DFT results

Within r2SCAN meta-GGA, Y2Ni2Ag [Cmmm] is found to have a volume-specific absorption cross-section σ_abs/V of a small sphere in H₂O (400–700 nm) of 20 μm²/μm³ and a volume-specific absorption cross-section σ_abs/V of a small sphere in H₂O (700–1350 nm) of 5.9 μm²/μm³. Sr2SnSi2 [Cmmm] was studied in r2SCAN meta-GGA, where its volume-specific absorption cross-section σ_abs/V of a small sphere in H₂O (400–700 nm) equals 15 μm²/μm³ and its volume-specific absorption cross-section σ_abs/V of a small sphere in H₂O (700–1350 nm) equals 9.6 μm²/μm³.